Simulation summary

crystal, theory, remark, result
YbSi2 (11-21)/Ta2B (101) junction, r²SCAN+rVV10, -, work of separation (WoS) 3.93 J/m2; shortest interfacial contact distance 2.05 angstrom; contact potential difference Φ(YbSi2) − Φ(Ta2B) 1.23 eV
CuAl2 (110)/SrBi2O4 (100) junction, r²SCAN+rVV10, this method failed a lab check: work of separation, work of separation (WoS) 0.69 J/m2
MoSi2 (001)/AgScO2 (01-12) junction, r²SCAN+rVV10, this method failed a lab check: work of separation, work of separation (WoS) 1.99 J/m2
MoB2 (10-14)/AlGaAs2 (100) [zincblende (110)] junction, r²SCAN+rVV10, this method failed a lab check: work of separation, work of separation (WoS) 1.58 J/m2
Bi2Al4O9 (010)/monoclinic Ga2O3 (100) junction, r²SCAN+rVV10, -, work of separation (WoS) 0.35 J/m2; shortest interfacial contact distance 2.08 angstrom; interfacial dipole energy -0.95 eV
LaMg3 (100)/Bi2Te3 (0001) junction, r²SCAN+rVV10, this method failed a lab check: work of separation, work of separation (WoS) 1.80 J/m2
C2/m Sc2Si2O7(010) on R-3 MgPdF6(21-3-2), r²SCAN+rVV10, -, work of separation (WoS) 1.24 J/m2; shortest interfacial contact distance 1.93 angstrom; interfacial dipole energy -1.35 eV
Hf (0001)/Ti5Si3 (0001) junction, r²SCAN+rVV10, -, work of separation (WoS) 3.68 J/m2; shortest interfacial contact distance 2.59 angstrom; contact potential difference Φ(Hf) − Φ(Ti5Si3) 0.159 eV
RbHoS2 (0001)/BaCu2Se2 (101) junction, r²SCAN+rVV10, -, work of separation (WoS) 0.634 J/m2; shortest interfacial contact distance 3.14 angstrom; interfacial dipole energy -3.62 eV
BeO (11-20)/Ag2GeO3 (011) junction, r²SCAN+rVV10, -, work of separation (WoS) 1.28 J/m2; shortest interfacial contact distance 1.67 angstrom; interfacial dipole energy 0.81 eV
Au (111)/hexagonal MoTe2 (0001) junction, r²SCAN+rVV10, this method failed a lab check: work of separation, work of separation (WoS) 0.836 J/m2
RuB2 (110)/SrY2O4 (001) junction, r²SCAN+rVV10, this method failed a lab check: work of separation, work of separation (WoS) 1.95 J/m2
cubic CdS (111)A/CaAgP (10-10) junction, r²SCAN+rVV10, -, work of separation (WoS) 1.33 J/m2; shortest interfacial contact distance 2.70 angstrom; interfacial dipole energy 1.31 eV
GeAsSe (001)/Sc2O3 (100) junction, r²SCAN+rVV10, -, work of separation (WoS) 0.78 J/m2; shortest interfacial contact distance 1.78 angstrom; interfacial dipole energy 0.68 eV
N-terminated ε-Fe2N-structured Ta2N (−12−11) covered by Ca (111), r²SCAN+rVV10, -, interfacial cleavage energy 2.02 J/m2; work of adhesion Wad (at most 2γ_metal) 1.12 J/m2; contact angle 0 degrees; film–substrate separation 1.47 angstrom
V2AlC (0001)/Ti4O5 (100) junction, r²SCAN+rVV10, -, work of separation (WoS) 3.55 J/m2; shortest interfacial contact distance 2.05 angstrom; contact potential difference Φ(V2AlC) − Φ(Ti4O5) 2.01 eV
Y2O3 (110)/cubic CdSe (110) junction, r²SCAN+rVV10, -, work of separation (WoS) 0.65 J/m2; shortest interfacial contact distance 2.20 angstrom; interfacial dipole energy -1.47 eV
"MgAl2O4 (110)/orthorhombic perovskite BaTiO3 (010) junction, lattice match 2", r²SCAN+rVV10, -, work of separation (WoS) 2.70 J/m2; shortest interfacial contact distance 1.84 angstrom; interfacial dipole energy 0.499 eV
MoSi2 (001)/HfN (100) junction, r²SCAN+rVV10, -, work of separation (WoS) 3.05 J/m2; shortest interfacial contact distance 2.69 angstrom; contact potential difference Φ(MoSi2) − Φ(HfN) 2.37 eV
ThSe (100)/WC (10-10) junction, r²SCAN+rVV10, -, work of separation (WoS) 3.82 J/m2; shortest interfacial contact distance 2.70 angstrom; contact potential difference Φ(ThSe) − Φ(WC) -2.62 eV
MoB (001)/SiS2 (010) junction, r²SCAN+rVV10, this method failed a lab check: work of separation, work of separation (WoS) 0.75 J/m2
Zr3O (10-11)/CaGeN2 (001) junction, r²SCAN+rVV10, this method failed a lab check: work of separation, work of separation (WoS) 3.74 J/m2
hexagonal YSi2 (10-11)/SnF3 (111) junction, r²SCAN+rVV10, this method failed a lab check: work of separation, work of separation (WoS) 0.751 J/m2
Pm-3m PrCd(100) on Fm-3m KF(100), r²SCAN+rVV10, this method failed a lab check: work of separation, work of separation (WoS) 0.703 J/m2